Within PBE, Li5SiN3 (space group C2221) is found to have a conventional cell volume of 315.0 Å³ and a number of formula units Z of 4. AlIn (space group Cmcm) was studied in r2SCAN, where its conventional cell volume (8 atoms) equals 169.7 Å³. Cs18Br19 (space group P2/m) was studied in r²SCAN+rVV10, where its conventional cell volume equals 3070 Å³ and its number of formula units Z equals 2. Within HSE06, InCo2Y2 (space group Immm) (remark: doubtful) is found to have a conventional cell volume (Z = 2) of 213.3 Å³ and a volume per atom of 21.33 Å³. InLi3O3 (space group P-31c) was studied in r2SCAN, where its conventional cell volume equals 281.1 Å³, its number of atoms in the cell equals 28 and its volume per atom equals 10.04 Å³. ZrCuRbSe3 (space group Cmcm) was studied in rev-vdW-DF2, where its conventional cell volume (24 atoms) equals 599.3 Å³. Within r²SCANh, Zn16Hg7Mg8CaS32 (space group P-42m) is found to have a conventional cell volume of 1400 Å³ and a number of atoms in the cell of 64. Within r²SCAN+rVV10, LuTeF (space group Cmcm) is found to have a conventional cell volume (Z = 4) of 276.6 Å³. Al3GaAs3P (space group R3m) was studied in PET-OMAD-S (machine-learned potential), where its conventional cell volume (hexagonal axes, 24 atoms) equals 533.0 Å³. MoVKO6 (space group Cm) was studied in PBEsol, where its conventional cell volume equals 251.1 Å³ and its number of atoms in the cell equals 18. Within PBEsol, Ti2ZrHfO8 (space group I-4) is found to have a conventional cell volume (24 atoms) of 252.7 Å³ and a volume per atom of 10.53 Å³. Within PBEsol, Nb2HfN (space group P4/nmm) is found to have a conventional cell volume of 117.9 Å³ and a number of formula units Z of 2. Within LDA, BaPdZn2 (space group R-3m) is found to have a conventional cell volume (hexagonal axes, 12 atoms) of 269.0 Å³. Within MACE-MPA-0 (machine-learned potential), Al2CuTi3 (space group P4/mmm) is found to have a conventional cell volume (6 atoms) of 93.44 Å³. BaFCl (space group F-43m) was studied in PBE, where its conventional cell volume (Z = 4) equals 337.3 Å³. Within r2SCAN, Sn2Cd2LaBa (space group P-3m1) (remark: doubtful: it relaxed to a cell whose proportions differ from the given one's by over 8%) is found to have a conventional cell volume (6 atoms) of 189.7 Å³. Within r²SCAN+D3(BJ), Be4TeSe3 (space group Amm2) is found to have a conventional cell volume of 304.6 Å³ and a number of formula units Z of 2. Within LDA, CuEuP (space group P63/mmc) is found to have a conventional cell volume of 107.4 Å³, a number of atoms in the cell of 6 and a volume per atom of 17.90 Å³. Within PET-OMAD-S (machine-learned potential), HgTe (space group F-43m) is found to have a conventional cell volume of 277.3 Å³, a number of atoms in the cell of 8 and a volume per atom of 34.67 Å³. TaNbN2 (space group P-3m1) was studied in AM05, where its conventional cell volume equals 42.41 Å³ and its number of atoms in the cell equals 4. In2Ba (space group Imma) was studied in r2SCAN, where its conventional cell volume equals 391.3 Å³, its number of formula units Z equals 4 and its volume per atom equals 32.61 Å³. Sb4SiSe4S4 (space group Imm2) was studied in MACE-MPA-0 (machine-learned potential) (remark: doubtful: it relaxed to a cell whose proportions differ from the given one's by over 8%), where its conventional cell volume (Z = 2) equals 754.8 Å³. Within r2SCAN, Ni4Sc3Ge2Si2 (space group Immm) is found to have a conventional cell volume (Z = 2) of 317.7 Å³ and a volume per atom of 14.44 Å³. CdCu2GeSTe3 (space group Cm) was studied in PBEsol, where its conventional cell volume (Z = 2) equals 408.7 Å³. Within rVV10, ReMoSe4 (space group P-6m2) is found to have a conventional cell volume (6 atoms) of 127.6 Å³. Within SevenNet-l3i5 (machine-learned potential), Cu2YLaO4 (space group P-3m1) is found to have a conventional cell volume of 136.7 Å³ and a number of atoms in the cell of 8. Within MACE-MPA-0 (machine-learned potential), Zr2Sc2Se3S3 (space group Pm) is found to have a conventional cell volume (10 atoms) of 230.7 Å³. Al3Pt2 (space group P-3m1) was studied in EAM (force field), where its conventional cell volume equals 82.02 Å³ and its number of formula units Z equals 1. ZrAu5Zn4 (space group P4/mmm) was studied in r2SCAN, where its conventional cell volume equals 164.4 Å³, its number of atoms in the cell equals 10 and its volume per atom equals 16.44 Å³. Au2ScY2 (space group P4/mbm) was studied in r2SCAN, where its conventional cell volume (10 atoms) equals 241.3 Å³ and its volume per atom equals 24.13 Å³. GaAg3Ca2 (space group Cm) was studied in HSE06, where its conventional cell volume (12 atoms) equals 278.6 Å³. GaSr3O (space group Pm-3m) was studied in HSE12, where its conventional cell volume (5 atoms) equals 134.7 Å³.